CsKCd2Cl4Br2 in I4/mmm by AM05 => calculated band-gap energy 1.3 eV